ReO3-type FeF<sub>3</sub> (space group Pm-3m, cubic) was studied in GW (G₀W₀@r²SCAN), where its theoretical direct band gap equals 5.91 eV, its theoretical energy gap including spin-orbit interaction equals 5.89 eV, its quasiparticle weight at the valence band maximum equals 0.73 and its CBM quasiparticle weight Z equals 0.66.

Within r2SCAN, hcp Rh (space group P6<sub>3</sub>/mmc, hexagonal) is found to have an electric field gradient (EFG) V<sub>zz</sub> at rhodium nuclei of 0.88 ×10²¹ V/m² and an EFG asymmetry parameter η at the Rh site of 0.00.

Within r2SCAN, bilayer iridate Sr<sub>3</sub>Ir<sub>2</sub>O<sub>7</sub> (space group I4/mmm, tetragonal) is found to have a plasma frequency ω<sub>p</sub> of 2.81 eV, a square root of the mean-square Fermi velocity of 3.35 ×10⁵ m/s, a ρ<sub>0</sub> × λ of 21.9 ×10⁻¹⁶ Ω m², a smallest intraband plasma frequency of 0.20 eV, a Drude plasma energy (maximum over directions) of 3.44 eV and a ρλ product along the best axis of 14.6 ×10⁻¹⁶ Ω m².

VNiPt<sub>4</sub> (space group Cmmm, orthorhombic) was studied in r2SCAN, where its resistivity–mean free path product along the worst axis equals 16.2 ×10⁻¹⁶ Ω m² and its current spin polarization equals 0.0 %.

Within r²SCAN+rVV10 with HSE06 band edges, a selenium-on-phosphorus antisite defect (Se<sub>P</sub>) in AgIn<sub>3</sub>P<sub>2</sub>Se<sub>2</sub> (space group P-4m2, tetragonal) (defect formation energy minimized over growth conditions) is found to have a formation energy at the VBM for charge state +1 of -0.44 eV and a formation energy at the VBM for charge state 0 of 0.49 eV.

Ca<sub>3</sub>Mg<sub>2</sub>V<sub>3</sub>O<sub>12</sub> (space group I4<sub>1</sub>/acd, tetragonal) was studied in r²SCAN+U, where its volume per atom equals 12.0 Å^3/atom.

neptunite (KNa<sub>2</sub>LiFe<sub>2</sub>Ti<sub>2</sub>Si<sub>8</sub>O<sub>24</sub>) was studied in r²SCAN+U, where its abs(C<sub>Q</sub>) for Li equals 0.070 MHz and its highest Li NQR frequency equals 0.035 MHz.

Within r²SCAN+rVV10 with HSE06 band edges, the α-Mg<sub>3</sub>Sb<sub>2</sub>(0001)/tetragonal Cu<sub>2</sub>CdSnS<sub>4</sub>(001) heterointerface is found to have a valence band offset E<sub>v</sub>(Mg<sub>3</sub>Sb<sub>2</sub>) − E<sub>v</sub>(Cu<sub>2</sub>CdSnS<sub>4</sub>) of 1.41 eV and a conduction band offset E<sub>c</sub>(Mg<sub>3</sub>Sb<sub>2</sub>) − E<sub>c</sub>(Cu<sub>2</sub>CdSnS<sub>4</sub>) of 0.85 eV.

Within r2SCAN, BaSr<sub>3</sub>Cu<sub>8</sub>(BO<sub>3</sub>)<sub>8</sub> (space group P222, orthorhombic) is found to have a spacing between the uppermost valence band and the next one of like spin of 0.00 eV.

Sc2CrZrS6 (space group R3) was studied in r2SCAN, where its magnetic moment on the chromium atom equals 3.24 μ_B and its magnetic moment on the zirconium atom equals 0.17 μ_B.

Within DD-RSH-CAM, magnesium replacing aluminum (Mg<sub>Al</sub>) in Ga<sub>7</sub>AlSb<sub>8</sub> (space group F-43m, cubic) is found to have an acceptor ionization energy (1-/0) of 0.02 eV and an E<sub>CBM</sub> - E(1-/0) of 1.01 eV.

Within SOGGA, Nb<sub>5</sub>Si<sub>3</sub> (space group I4/mcm, tetragonal) ((110)-plane biaxial strain: -3.6%, cell clamped out of plane) is found to have a density of states within about 0.4 eV of the Fermi energy of 0.411 states/eV per atom.

Within r²SCAN+U, Ba<sub>3</sub>Ta<sub>4</sub>MoO<sub>15</sub> (space group P4/mbm, tetragonal) is found to have a Ba 5p electron count per atom (filled states) of 5.9, a centre of gravity of the occupied Ba 5p states with respect to the Fermi energy of -12.85 eV, a Ta 5d electron count per atom (filled states) of 2.3, a centre of gravity of the occupied Ta 5d states with respect to the Fermi energy of -5.97 eV, a Mo 4d electron count per atom (filled states) of 3.7 and a centre of gravity of the occupied Mo 4d states with respect to the Fermi energy of -4.45 eV.

Within r2SCAN, NbMo<sub>3</sub> (space group P4/mmm, tetragonal) is found to have a volume per atom of 16.1 Å^3/atom.

Bi<sub>3</sub>SbS<sub>6</sub> (space group Cmc2<sub>1</sub>, orthorhombic) was studied in r2SCAN, where its powder d<sub>eff</sub> equals 41.4 pm/V, its max. d<sub>SHG</sub> (all polarizations parallel) equals 63.9 pm/V and its Miller δ equals 0.032 pm/V.

Within r2SCAN, Pt<sub>2</sub>CuIn (space group P4/mmm, tetragonal) is found to have a volume per atom of 15.4 Å^3/atom.

CrCoPt2 (space group P4/mmm) was studied in r²SCAN + SOC, where its m<sub>orb</sub>(Cr) for M ∥ c equals 0.063 μ_B, its m<sub>orb</sub>(Co) for M ∥ c equals 0.117 μ_B, its orbital moment μ<sub>L</sub> of Cr for spins parallel to the a axis equals 0.049 μ_B and its orbital moment μ<sub>L</sub> of Pt for spins parallel to the a axis equals 0.058 μ_B.

Within r2SCAN, Zn3TiRh4 (space group P4/mmm) is found to have a min. optical phonon freq. at Γ (imag. as negative) of 100.2 cm-1.

Within LAK, B19 MoPt is found to have a formation energy from the elements of -0.31 eV/atom.

AlCrCl<sub>6</sub> (space group C2, monoclinic) was studied in HSE06, where its theoretical band gap E<sub>g</sub> equals 3.98 eV.

Within r2SCAN, HfZr2Au (space group P4mm) is found to have a DOS at the Fermi level of 0.63 per eV per atom.

Ca<sub>2</sub>Ag<sub>3</sub>AuAl<sub>4</sub> (space group P-4m2, tetragonal) was studied in r2SCAN, where its volume-normalised absorption cross-section of a small spherical particle in water over 400–700 nm equals 28 μm²/μm³ and its volume-normalised absorption cross-section of a small spherical particle in water over 700–1350 nm equals 4.1 μm²/μm³.

Eu<sub>2</sub>BrClF<sub>2</sub> (space group P4mm, tetragonal) (at a temperature of 600 K) was studied in r2SCAN, where its upper cut-off frequency enclosing 50% of the integrated spectral thermal conductivity κ(ω) for 100 nm grains equals 52 cm-1 and its upper cut-off frequency enclosing 90% of the integrated spectral thermal conductivity κ(ω) for 100 nm grains equals 229 cm-1.

SrNi<sub>2</sub>(PO<sub>4</sub>)<sub>2</sub> (space group P-1, triclinic) was studied in r²SCAN+U, where its theoretical direct band gap equals 3.70 eV.

AgCd<sub>3</sub>Cl<sub>8</sub> (space group C2/m, monoclinic) was studied in r²SCAN+rVV10, where its electric field gradient (EFG) V<sub>zz</sub> at silver nuclei equals 13.0 ×10²¹ V/m² and its EFG asymmetry parameter η at the Ag site equals 0.08.

luzonite Ga<sub>3</sub>AlAs<sub>4</sub> was studied in HSE06 + SOC, where its thermoelectric power of the undoped crystal at 900 K equals -458 uV/K.

Ca<sub>5</sub>CuAg<sub>2</sub> (space group Pbam, orthorhombic) was studied in r2SCAN, where its spectral width of the hyperbolic regime equals 0.00 eV and its average imaginary part of the interband relative permittivity (800–2500 nm) equals 35.

C<sub>16</sub>H<sub>16</sub>I<sub>2</sub>O<sub>14</sub>Zn<sub>2</sub> (space group C2, monoclinic) was studied in r²SCAN+rVV10 shifted to the HSE06 gap, where its direct absorption onset at α = 1 μm⁻¹ equals 4.27 eV, its theoretical absorption onset relative to the band gap equals 0.03 eV, its direct absorption onset at α = 10 μm⁻¹ equals 4.28 eV, its absorption coefficient at 589 nm from direct transitions equals 0.00 per μm and its ideal solar conversion efficiency of a 0.5 micron thick PV cell without phonon-assisted absorption equals 0.0 %.

Within HSEsol, NiAu<sub>4</sub>Ag (110) (space group P4/mmm, tetragonal) (8.1-Å-thick slab) is found to have a theoretical band gap E<sub>g</sub> of 0.00 eV.

MgSeO<sub>4</sub> (space group I-4, tetragonal) (under biaxial strain of -0.75% in the (001) plane) was studied in r2SCAN, where its ε<sub>zz</sub> (z normal to the (001) plane) equals 0.853 %.

Within r2SCAN, Li<sub>2</sub>PuAlH<sub>8</sub> (space group P-1, triclinic) is found to have a shortest Al–H bond length of 1.71 Å, a shortest Li–H bond length of 1.83 Å and a shortest Pu–H bond length of 2.27 Å.

Within PBE0, the calcium–gallium complex (Ca<sub>Zr</sub>–Ga<sub>Zr</sub>) in monoclinic ZrO<sub>2</sub> (remark: the host may rearrange around Ca_Zr–Ga_Zr(0); the host may rearrange around Ca_Zr–Ga_Zr(-1); a level of Ca_Zr–Ga_Zr may be missing) is found to have an acceptor ionization energy (1-/0) of 1.12 eV.